[HSE06 hybrid DFT] tetragonal Zn2Ga3MoO8 [#95]: total magnetic moment = 0.00 μB/formula unit
[r2SCAN+rVV10] tetragonal MgHg4TeSe4 [#82]: total magnetic moment = 0.00 μB/formula unit
[r2SCAN meta-GGA] rhombohedral PbReF6 [#148] (remark: doubtful: it relaxed to a cell whose proportions differ from the given one's by over 8%; another spin order may be lower): total magnetic moment = 3.00 μB/formula unit
[GGA-PBEsol] Ti5Pt3 [P63/mcm]: total magnetic moment = 0.00 μB/formula unit
[r2SCAN meta-GGA] Pu2C3-type gadolinium sesquicarbide: total magnetic moment = 0.00 μB/formula unit
[r2SCAN meta-GGA] BeSbAs [P41212]: total magnetic moment = 0.00 μB/formula unit
[r2SCAN meta-GGA] cubic Ti3AlO [#221] (remark: the magnetic order is undecided): total magnetic moment = 1.41 μB/formula unit
[r2SCAN+U] triclinic Ag2Co3(P2O7)2 [#2]: total magnetic moment = 0.00 μB/formula unit
[r2SCAN meta-GGA] K3RuO4 [P-1]: total magnetic moment = 0.00 μB/formula unit
[r2SCAN meta-GGA] La3Mg11 [Immm]: total magnetic moment = 1.58 μB/formula unit
[r2SCAN meta-GGA] tetragonal RhCoAl2 [#123]: total magnetic moment = 0.36 μB/formula unit
[r2SCAN+U] tetragonal CaInMo2O8 [#82]: total magnetic moment = 0.00 μB/formula unit
[r2SCAN meta-GGA] tetragonal lithium iron(III) oxide [#122]: total magnetic moment = 0.00 μB/formula unit
[r2SCAN meta-GGA] La4ON3 [Pm-3m]: total magnetic moment = 0.00 μB/formula unit
[r2SCAN meta-GGA] tetragonal LiPd5Cu2 [#139]: total magnetic moment = 0.00 μB/formula unit
[DFT-LDA] hexagonal NbMnSi [#189] (remark: other calculations of this phase find no net moment): total magnetic moment = 0.51 μB/formula unit
[r2SCAN meta-GGA] hexagonal KNbS2 [#194]: total magnetic moment = 0.00 μB/formula unit
[B3PW91] monoclinic BaCoSeSO8 [#8] (remark: another spin order may be lower): total magnetic moment = 3.0 μB/formula unit
[r2SCAN meta-GGA] monoclinic La4GaTe3 [#13]: total magnetic moment = 0.00 μB/formula unit
[r2SCAN meta-GGA] trigonal K2Lu2MnO5 [#156]: total magnetic moment = 0.00 μB/formula unit
[r2SCAN meta-GGA] orthorhombic HfZr5Rh3 [#69]: total magnetic moment = 0.00 μB/formula unit
[r2SCAN meta-GGA] Ba2Pd4GaSn [Pmm2]: total magnetic moment = 0.00 μB/formula unit
[r2SCAN meta-GGA] triclinic MnNiAl4 [#1]: total magnetic moment = 0.00 μB/formula unit
[r2SCAN meta-GGA] monoclinic CrP2O8 [#15]: total magnetic moment = 2.00 μB/formula unit
[r2SCAN meta-GGA] monoclinic BeAs [#11]: total magnetic moment = 0.00 μB/formula unit
[optB86b-vdW] BiTi2NCl2 [P2/m]: total magnetic moment = 0.00 μB/formula unit
[HSE06 hybrid DFT] orthorhombic Na2FeSnS4 [#42]: total magnetic moment = 0.00 μB/formula unit
[MS0] tetragonal Sc3CoAg2 [#123] (remark: another spin order may be lower): total magnetic moment = 0.58 μB/formula unit
[GGA-PBEsol] tetragonal FePdNi2N [#123]: total magnetic moment = 3.83 μB/formula unit
[r2SCAN meta-GGA] tetragonal BaLaCuO2(BO3) [#100]: total magnetic moment = 0.00 μB/formula unit
[r2SCAN meta-GGA] monoclinic Tl3BiTe [#11]: total magnetic moment = 0.00 μB/formula unit
[r2SCAN meta-GGA] orthorhombic MnNiAs [#62]: total magnetic moment = 4.0 μB/formula unit